When Ca3Cr2O8 in C2 is calculated with r2SCAN+U and HSE06, the maximum TSM electromechanical coupling k² is 6.8 %, the highest transverse thin-film piezoelectric coefficient e_31,f is 1.19 C/m² and the energy-harvesting figure of merit FOM_max is 5.7 GPa.

We ran r2SCAN+rVV10 and r2SCAN on trigonal F1 Rh1 S1 in P3m1 and found that its maximum TSM electromechanical coupling k² is 0.5 %, its highest transverse thin-film piezoelectric coefficient e_31,f is 0.45 C/m² and its energy-harvesting figure of merit FOM_max is 3.8 GPa.

When BaV3(BO3)4 in P1 is calculated with PBEsol+U, the maximum TSM electromechanical coupling k² is 4.5 %, the highest transverse thin-film piezoelectric coefficient e_31,f is 0.91 C/m² and the energy-harvesting figure of merit FOM_max is 5.6 GPa.

We ran PBEsol+U on RuAsO4 in I41md and found that its maximum TSM electromechanical coupling k² is 0.1 %, its highest transverse thin-film piezoelectric coefficient e_31,f is 0.16 C/m² and its energy-harvesting figure of merit FOM_max is 0.13 GPa.

When monoclinic Ba1 Bi2 Ga2 O7 in C2 is calculated with r²SCAN, the maximum TSM electromechanical coupling k² is 4.3 %, the highest transverse thin-film piezoelectric coefficient e_31,f is 0.58 C/m² and the energy-harvesting figure of merit FOM_max is 3.6 GPa.

When triclinic Bi2 Ga1 Mn1 O6 in P1 is calculated with r2SCAN+U and HSE06, the maximum TSM electromechanical coupling k² is 37.6 %, the highest transverse thin-film piezoelectric coefficient e_31,f is 3.13 C/m² and the energy-harvesting figure of merit FOM_max is 23.7 GPa.

When Sr2MgGe2O7 melilite is calculated with r²SCAN, the maximum TSM electromechanical coupling k² is 0.7 %, the highest transverse thin-film piezoelectric coefficient e_31,f is 0.16 C/m² and the energy-harvesting figure of merit FOM_max is 0.3 GPa.

We ran r2SCAN+rVV10 and r2SCAN on CdBeTe2 in Cm and found that its maximum TSM electromechanical coupling k² is 0.1 %, its highest transverse thin-film piezoelectric coefficient e_31,f is 0.08 C/m² and its energy-harvesting figure of merit FOM_max is 0.07 GPa.

We ran r²SCAN on orthorhombic Be1 Mg1 O2 in Pna2_1 and found that its maximum TSM electromechanical coupling k² is 17.8 %, its highest transverse thin-film piezoelectric coefficient e_31,f is 1.59 C/m² and its energy-harvesting figure of merit FOM_max is 31.8 GPa.

When rhombohedral Br1 Cs1 O3 in R3m is calculated with r²SCAN, the maximum TSM electromechanical coupling k² is 9.1 %, the highest transverse thin-film piezoelectric coefficient e_31,f is 0.19 C/m² and the energy-harvesting figure of merit FOM_max is 0.64 GPa.

We ran r²SCAN on rhombohedral O8 S2 Ti1 in R3 and found that its maximum TSM electromechanical coupling k² is 1.9 %, its highest transverse thin-film piezoelectric coefficient e_31,f is 0.48 C/m² and its energy-harvesting figure of merit FOM_max is 1.7 GPa.

We ran r²SCAN on orthorhombic Be2 N3 P1 in Cmc2_1 and found that its maximum TSM electromechanical coupling k² is 0.3 %, its highest transverse thin-film piezoelectric coefficient e_31,f is 0.21 C/m² and its energy-harvesting figure of merit FOM_max is 0.6 GPa.